Formula	Symmetry	Functional	Remark	Result
triclinic ReTe2	P-1, No. 2	HSE06 + SOC	-	undoped Seebeck coefficient at 600 K in the density-of-states scattering model 460 μV/K; undoped Seebeck coefficient at 900 K in the density-of-states scattering model 360 μV/K
AgHg2InS4	I-42m	HSE06 + SOC	-	undoped Seebeck coefficient at 600 K in the density-of-states scattering model -743 μV/K; undoped Seebeck coefficient at 900 K in the density-of-states scattering model -483 μV/K
orthorhombic perovskite BaPbO3	-	r2SCAN + SOC	The undoped crystal's own electrons and holes change the coefficient by 10 μV/K or more up to 10¹⁸ per cm³ at 300 K, up to 10²⁰ at 600 K and up to 10²⁰ at 900 K, and the second set's often at heavier doping and lower temperature too. Those values, of which some even have their sign reversed, hang on the gap, and on giving electrons and holes the same relaxation time. r2SCAN usually makes a gap too narrow. HSE06 gives these bands a gap of 0.49 eV	undoped Seebeck coefficient at room temperature in the density-of-states scattering model -446 μV/K; undoped Seebeck coefficient at 600 K in the density-of-states scattering model -266 μV/K; undoped Seebeck coefficient at 900 K in the density-of-states scattering model -205 μV/K
tetragonal Cu2InGaS4	I-4, No. 82	HSE06 + SOC	-	undoped Seebeck coefficient at 900 K in the density-of-states scattering model -908 μV/K
tetragonal AgHg2InTe4	I-42m, No. 121	HSE06 + SOC	-	undoped Seebeck coefficient at room temperature in the density-of-states scattering model -368 μV/K; undoped Seebeck coefficient at 600 K in the density-of-states scattering model -173 μV/K; undoped Seebeck coefficient at 900 K in the density-of-states scattering model -118 μV/K
BaSr3Bi4O12	P1	r2SCAN + SOC	The undoped crystal's own electrons and holes change the coefficient by 10 μV/K or more up to 10¹⁸ per cm³ at 600 K and up to 10¹⁹ at 900 K, and the second set's often at heavier doping and lower temperature too. Those values, of which some even have their sign reversed, hang on the gap, and on giving electrons and holes the same relaxation time. r2SCAN usually makes a gap too narrow. HSE06 gives these bands a gap of 0.96 eV	undoped Seebeck coefficient at room temperature in the density-of-states scattering model -893 μV/K; undoped Seebeck coefficient at 600 K in the density-of-states scattering model -450 μV/K; undoped Seebeck coefficient at 900 K in the density-of-states scattering model -302 μV/K
monoclinic KNdPdO3	C2/m, No. 12	r2SCAN + SOC	The undoped crystal's own electrons and holes change the coefficient by 10 μV/K or more up to 10¹⁸ per cm³ at 600 K and up to 10²⁰ at 900 K, and the second set's often at heavier doping and lower temperature too. Those values, of which some even have their sign reversed, hang on the gap, and on giving electrons and holes the same relaxation time. r2SCAN usually makes a gap too narrow. In the DFT code and without spin-orbit coupling, HSE06 gives these bands a gap of 2.35 eV	undoped Seebeck coefficient at 600 K in the density-of-states scattering model -750 μV/K; undoped Seebeck coefficient at 900 K in the density-of-states scattering model -524 μV/K
monoclinic Cu2HgSiTe3S	Cm, No. 8	r2SCAN + SOC	The undoped crystal's own electrons and holes change the coefficient by 10 μV/K or more up to 10¹⁸ per cm³ at 300 K, up to 10¹⁹ at 600 K and up to 10²⁰ at 900 K, and the second set's often at heavier doping and lower temperature too. Those values, of which some even have their sign reversed, hang on the gap, and on giving electrons and holes the same relaxation time. r2SCAN usually makes a gap too narrow. HSE06 gives these bands a gap of 0.70 eV	undoped Seebeck coefficient at room temperature in the density-of-states scattering model -248 μV/K; undoped Seebeck coefficient at 600 K in the density-of-states scattering model -174 μV/K; undoped Seebeck coefficient at 900 K in the density-of-states scattering model -141 μV/K